[DFT-r2SCAN] Sc2Au3Zn5 (Cmc2_1, No. 36): ωp = 3.12 eV, root-mean-square Fermi velocity = 4.17 ×10⁵ m/s, bulk resistivity × electron mean free path = 22.3 ×10⁻¹⁶ Ω m², minimum plasma frequency = 1.78 eV, ωp,max = 4.20 eV, ρλ along the most favorable axis = 13.1 ×10⁻¹⁶ Ω m²